{"compound": "SrCaCd4", "space_group": "P6/mmm", "method": "r²SCAN", "clean-limit coherence length (r2SCAN) [nm]": 1689, "λL (clean limit, r2SCAN) [nm]": 52, "λ⟨ω²⟩ [meV²]": 44.3, "r2SCAN logarithmically averaged phonon energy ħω_log [meV]": 7.2}